{"compound": "SbSe2", "space_group": "C2/m", "method": "r2SCAN+rVV10", "mean atomic volume [Å^3/atom]": 28}